Computed values

Formula, Space group, System, Theory, Remark, Result
monoclinic Sn₆S₅, C2/m, -, TM, -, density of states within about 0.4 eV of the Fermi level 0.302 states/eV per atom
BaTa2MoO6, P-62m, (11-23) surface, r²SCAN, may be polar, surface energy 1.53 J/m2
orthorhombic NdCrB₄, Pbam, -, r²SCAN, -, states at the Fermi level per eV per atom of its element (Nd 5d) 0.11; states at the Fermi level per eV per atom of its element (Cr 3d) 0.14; states at the Fermi level per eV per atom of its element (B 2p) 0.017
hexagonal ScAgAl, P6₃/mmc, -, r²SCAN, -, elastic constant (C11) 190 GPa; elastic constant (C12) 64.4 GPa; elastic constant (C13) 55.2 GPa; elastic constant (C33) 111 GPa; elastic constant (C44) 49.6 GPa
monoclinic Tl₂TeCl₂Br₄, C2/m, -, PET-MAD-S 1.6 (machine-learned potential), without LO-TO splitting, highest zone-center phonon 256 cm-1
tetragonal Sr₂MnSbO₆, I4/m, at 600 K, r2SCAN+U, -, cubic forces at classical thermal displacements percent of harmonic 21; four phonon percent of heat carrying phonons scattering 18; tunnelling percent of conductivity 24
Hf3Ti3In2, Immm, -, r²SCAN, -, field gradient Vzz (In) -12.9 ×10²¹ V/m²; field gradient's asymmetry (In) 0.03; quadrupole coupling size (In) 240 MHz; highest NQR line (In) 40.1 MHz
Ga3O3(PO4), R3m, "Zn on Ga's site, in the growth that favours it most", r2SCAN with HSE06 band edges, further charges may be stable, formation energy with Fermi level in mid gap 1.12 eV
monoclinic C₇H₄BrNO₃, P2₁/c, -, r2SCAN+rVV10, -, mean Bader charge (C) 0.18 e; mean Bader charge (H) 0.12 e; mean Bader charge (O) -0.72 e; mean Bader charge (N) 0.38 e; mean Bader charge (Br) 0.03 e
tetragonal K₂NaVOF₅, I4mm, -, r2SCAN+U shifted to the HSE06 gap, -, refractive index at long wavelengths 1.52; electronic permittivity 2.32; refractive index at 589 nm 1.54; birefringence at long wavelengths 0.162; birefringence at 589 nm 0.176; Abbe number 55
orthorhombic Sc₃BO₆, Cmc2₁, at 300 K, r²SCAN, -, lattice thermal conductivity 5.9 W/(m K); isotopically pure lattice thermal conductivity 6.0 W/(m K); lattice thermal conductivity in 100 nm grains 4.4 W/(m K); lattice thermal diffusivity 2.1 mm²/s; isochoric heat capacity 2.80 MJ/(m³ K); heat capacity weighted anharmonic linewidth percent of frequency 1.7
monoclinic TlCu₃Se₂, C2/m, CB electrons, HSE06 + spin-orbit coupling, -, Seebeck coefficient at 900 K (doping 1e+18 per cm³) -210 μV/K; Seebeck coefficient at 900 K (doping 1e+19 per cm³) -389 μV/K; Seebeck coefficient at 900 K (doping 1e+20 per cm³) -247 μV/K; Seebeck coefficient at 900 K (doping 1e+21 per cm³) -95 μV/K
triclinic Na₂FeGeCl₆, P1, -, r2SCAN+U, -, formation energy -1.42 eV/atom
Y3SeS2, P-3m1, -, WC, -, density of states within about 0.4 eV of the Fermi level 0.485 states/eV per atom
Rb2Ga2As2O, C2/m, on the lattice of Rb2In2As2O, r²SCAN, -, onset of strong absorption (10 per μm) 1.656 eV; reflectance at 589 nm 24.84 %; refractive index at 589 nm 2.841; extinction coefficient at 589 nm 0.605; refractive index at 193 nm 1.308; extinction coefficient at 193 nm 1.847
orthorhombic KUSe₃, Pnma, -, r2SCAN+rVV10, -, volume 29.9 Å³/atom